Simulation summary

- LaCrAs2 (R-3m): r2SCAN energy above hull 89 meV/atom, cohesive energy 4.32 eV/atom, states at Fermi level 0.05 per eV per atom, unenhanced Sommerfeld coefficient 0.48 mJ/(mol K²), density 6.36 g/cm³
- LiNb8O10 (I4_1/amd): r2SCAN energy above hull 99 meV/atom, cohesive energy 6.58 eV/atom, states at Fermi level 0.40 per eV per atom, unenhanced Sommerfeld coefficient 18.1 mJ/(mol K²), density 6.43 g/cm³
- Ag2Pd8Y (C2/m): r2SCAN energy above hull 11 meV/atom, cohesive energy 4.22 eV/atom, states at Fermi level 0.61 per eV per atom, unenhanced Sommerfeld coefficient 15.7 mJ/(mol K²), density 10.8 g/cm³
- GeRu2Y3 (P4/mmm): r2SCAN energy above hull 101 meV/atom, cohesive energy 5.29 eV/atom, states at Fermi level 0.39 per eV per atom, unenhanced Sommerfeld coefficient 5.46 mJ/(mol K²), density 7.30 g/cm³
- Ba8Ga2Pd (C2/m): r2SCAN+rVV10 energy above hull 38 meV/atom, cohesive energy 2.84 eV/atom, states at Fermi level 0.63 per eV per atom, unenhanced Sommerfeld coefficient 16.3 mJ/(mol K²), density 4.17 g/cm³
- CoN2Ti4 (Cmcm): r2SCAN energy above hull 21 meV/atom, cohesive energy 6.01 eV/atom, states at Fermi level 0.42 per eV per atom, unenhanced Sommerfeld coefficient 6.93 mJ/(mol K²), density 5.65 g/cm³
- Mg5Ru (C2/m): r2SCAN energy above hull 54 meV/atom, cohesive energy 2.48 eV/atom, states at Fermi level 0.41 per eV per atom, unenhanced Sommerfeld coefficient 5.88 mJ/(mol K²), density 3.19 g/cm³
- Ag5AuSn (C2/c): r2SCAN energy above hull 87 meV/atom, cohesive energy 2.96 eV/atom, states at Fermi level 0.29 per eV per atom, unenhanced Sommerfeld coefficient 4.69 mJ/(mol K²), density 10.82 g/cm³, formation energy with spin-orbit coupling 0.051 eV/atom
- Ba12CuAu5 (C2/m): r2SCAN+rVV10 energy above hull 34 meV/atom, cohesive energy 3.18 eV/atom, states at Fermi level 0.90 per eV per atom, unenhanced Sommerfeld coefficient 38.3 mJ/(mol K²), density 5.19 g/cm³, formation energy with spin-orbit coupling -0.403 eV/atom
- TiMoB2 (Pmc21): r2SCAN energy above hull 7 meV/atom, cohesive energy 6.53 eV/atom, states at Fermi level 0.16 per eV per atom, unenhanced Sommerfeld coefficient 1.48 mJ/(mol K²), density 6.68 g/cm³
- BPt6SiSr2 (R-3m): r2SCAN energy above hull 28 meV/atom, cohesive energy 5.69 eV/atom, states at Fermi level 0.21 per eV per atom, unenhanced Sommerfeld coefficient 5.0 mJ/(mol K²), density 12.73 g/cm³, formation energy with spin-orbit coupling -0.795 eV/atom
- CoGa5Zr (P4/mmm): r2SCAN energy above hull 0.0 meV/atom, cohesive energy 3.93 eV/atom, states at Fermi level 0.32 per eV per atom, unenhanced Sommerfeld coefficient 5.25 mJ/(mol K²), density 7.48 g/cm³
- NiSn4Sr (Cmcm): r2SCAN energy above hull 68 meV/atom, cohesive energy 3.55 eV/atom, states at Fermi level 0.49 per eV per atom, unenhanced Sommerfeld coefficient 6.96 mJ/(mol K²), density 6.99 g/cm³, formation energy with spin-orbit coupling -0.302 eV/atom
- Ga2Ni4Y3 (C2/m): r2SCAN energy above hull 9 meV/atom, cohesive energy 4.63 eV/atom, states at Fermi level 0.59 per eV per atom, unenhanced Sommerfeld coefficient 12.42 mJ/(mol K²), density 6.70 g/cm³
- CuZnAl4 (I41/amd): r2SCAN energy above hull 5 meV/atom, cohesive energy 3.39 eV/atom, states at Fermi level 0.25 per eV per atom, unenhanced Sommerfeld coefficient 3.60 mJ/(mol K²), density 4.00 g/cm³
- Hf2MgNb (P4/mmm): r2SCAN energy above hull 97 meV/atom, cohesive energy 5.12 eV/atom, states at Fermi level 1.08 per eV per atom, unenhanced Sommerfeld coefficient 10.20 mJ/(mol K²), density 9.34 g/cm³, formation energy with spin-orbit coupling 0.089 eV/atom